Mg4ZnO5 in Cmc21
functional: hybrid DFT (HSE06)
unit-cell volume: 473.2 Å³
number of formula units Z: 4

Al9Co2K in P6/mmm
functional: DFT (PBEsol)
conventional cell volume: 209.7 Å³
number of atoms in the cell: 12

YSc3C3 in P213
functional: r2SCAN+rVV10
unit cell volume (28 atoms): 401.8 Å³

LiInTe2 (lithium indium telluride) in R-3m
functional: r2SCAN+rVV10
unit cell volume (hexagonal axes): 322.4 Å³
number of atoms in the cell: 12

As4Co3NiTe4 in R3
functional: DFT (r2SCAN)
cell volume V (hexagonal axes): 652.0 Å³
number of atoms in the cell: 36
volume per atom: 18.11 Å³

HfZr2SiO8 in P-4m2
functional: DFT (PBE)
unit cell volume (12 atoms): 131.3 Å³
volume per atom: 10.95 Å³

GeO6Zr2 in Cm
functional: rigid-ion Morse (force field)
volume of the unit cell (18 atoms): 222.4 Å³

LiTi2MoIn2 in P4/mmm
functional: DFT (r2SCAN)
unit-cell volume (Z = 1): 106.4 Å³
volume per atom: 17.73 Å³